Calculated properties

NaS2 (I-42d, tetragonal) was studied in r²SCAN, where its largest energy harvesting figure of merit e31,f²/ε equals 0.04 GPa.
Within r2SCAN+rVV10, SbSeCl9 (P2_1/m, monoclinic) is found to have an E_above_hull of 0.0 meV atom⁻¹, a cohesive energy Ec of 2.33 eV per atom, a D_calc of 2.92 g/cm³ and a formation energy per atom including spin-orbit coupling of -0.749 eV per atom.
Within r2SCAN+rVV10, the (0001) surface of 1T-TiTe2 (P-3m1) (ending in Te over Ti) is found to have a γ_surf of 0.2 J/m².
Within r2SCAN+rVV10, amorphous Hf51Ta26Al15Zr8 oxide (remark: a learned potential made the glass) is found to have a material density of 8.001 g/cm³, a tensile modulus of 130.239 GPa, an average number of nearest neighbors per cation of 6.100, a mean bond length ⟨d⟩ of 2.048 Å and a ΔEf of -3.452 eV per atom.
Cu6Pb (R-3m) was studied in SCAN, where its average DOS within approximately ±0.2 eV of the Fermi level equals 0.293 states/eV per atom.
IrB2 (Pmmn, orthorhombic) (under an applied pressure of 10 GPa) was studied in r²SCAN, where its a equals 3.102 Å, its cell length b equals 4.492 Å, its c-axis length equals 3.992 Å, its D_calc equals 12.77 g/cm³, its average nearest-neighbor distance equals 1.907 Å and its shortest center-to-vertex distance in the Ir coordination polyhedron equals 2.139 Å.
amorphous Ge38Se62 was studied in r2SCAN+rVV10 (remark: a learned potential made the glass), where its material density equals 4.41 g/cm³.
Within r²SCAN, Sc6IrO12 (R-3, rhombohedral) (300 K) is found to have a wavenumber below which vibrational modes carry 50% of the heat current of 69 cm^-1 and a wavenumber below which vibrational modes carry 90% of the heat current of 225 cm^-1.
Within HSE, Mg on In's site in InAlN2 (I-42d) (remark: further charges may be stable) is found to have a (0/-1) acceptor level above the valence band of 0.44 eV and a (0/-1) acceptor level below the conduction band of 2.09 eV.
NiV2S4 (C2/m, monoclinic) was studied in r²SCAN, where its Ni local moment equals -1.24 μB and its V local moment equals 1.57 μB.
Within r²SCAN, TiZn2 (Fd-3m, cubic) is found to have an average Bader volume of Ti of 12.8 Å^3 and an average Bader volume of Zn of 15.7 Å^3.
Within r²SCAN, Pd4AgAu (Cmmm) is found to have an intraband plasma frequency of 5.15 eV, a Fermi-surface rms average of vF of 4.04 ×10⁵ m/s, a product of resistivity and mean free path of 9.54 ×10⁻¹⁶ Ω m², a plasma frequency along the direction where it is lowest of 4.78 eV, a largest intraband plasma frequency of 5.34 eV and a ρ0λ along the best axis of 8.53 ×10⁻¹⁶ Ω m².